Calculated properties

Crystal, Space group, Theory, Result
barium zinc tungstate (Ba2ZnWO6), Fm-3m, r2SCAN, occupation n_2p per O atom 5.1; occupied O 2p band center relative to the valence band maximum -1.99 eV
Y4W2Al3C3, C2/c, r2SCAN, occupation n_4d per Y atom 2.1; centre of gravity of the occupied Y 4d states with respect to the Fermi energy -2.47 eV; occupation n_5d per W atom 4.7; centre of gravity of the occupied W 5d states with respect to the Fermi energy -2.99 eV; occupation n_3p per Al atom 2.2; centre of gravity of the occupied Al 3p states with respect to the Fermi energy -2.49 eV
Y2HfRh5B2, P4/mbm, r2SCAN, occupation n_4d per Y atom 2.0; centre of gravity of the occupied Y 4d states with respect to the Fermi energy -3.18 eV; occupation n_5d per Hf atom 2.8; centre of gravity of the occupied Hf 5d states with respect to the Fermi energy -2.88 eV; occupation n_4d per Rh atom 8.2; centre of gravity of the occupied Rh 4d states with respect to the Fermi energy -3.21 eV
YAu4ZnAl2, R-3m, r2SCAN, occupation n_3p per Al atom 2.6; centre of gravity of the occupied Al 3p states with respect to the Fermi energy -3.95 eV
Sr2PtRuO6, C2/m, r2SCAN, occupation n_5d per Pt atom 7.7; centre of gravity of the occupied Pt 5d states with respect to the Fermi energy -4.52 eV; occupation n_4d per Ru atom 5.8; centre of gravity of the occupied Ru 4d states with respect to the Fermi energy -4.25 eV; occupation n_2p per O atom 5.0; centre of gravity of the occupied O 2p states with respect to the Fermi energy -4.13 eV
ZrNbNiSi2, C2/m, r2SCAN, occupation n_4d per Zr atom 3.2; centre of gravity of the occupied Zr 4d states with respect to the Fermi energy -2.17 eV; occupation n_4d per Nb atom 4.4; centre of gravity of the occupied Nb 4d states with respect to the Fermi energy -2.56 eV; occupation n_3d per Ni atom 8.9; centre of gravity of the occupied Ni 3d states with respect to the Fermi energy -2.55 eV
La2Ni2Rh, Immm, r2SCAN, occupation n_4d per Rh atom 8.3; centre of gravity of the occupied Rh 4d states with respect to the Fermi energy -2.46 eV
C12H22N4O10, P-1, r2SCAN+rVV10, occupation n_2p per N atom 3.6; occupied N 2p band center relative to the valence band maximum -6.17 eV